Calculated properties

Ba3As2P4N8O6 [P-1, no. 2], ε_[001] = -1.2%, uniaxial | r2SCAN meta-GGA | longest distance from Ba to its first shell of neighbours: 3.120 Å | mean transverse strain: 0.310 %